formula; symmetry; theory; result
GaAlBAs3; P3m1, #156; PET-OMat-S (machine-learned potential); unit cell volume (Z = 1) 122.3 Å³
EuMg2Sb2 (europium magnesium antimonide); P-3m1, #164; r²SCAN+rVV10; "unit cell volume (Z = 1) 145.4 Å³; volume per atom 29.08 Å³"